Calculated properties

| crystal | space group | case | method | median free path ℓ of the phonons that carry heat [nm] | median v_g (heat carriers) [km s⁻¹] | median τ_ph (heat carriers) [ps] |
|---|---|---|---|---|---|---|
| IrAsTe | P2₁3 | at 300 K | r2SCAN | 130 | 2.7 | 39 |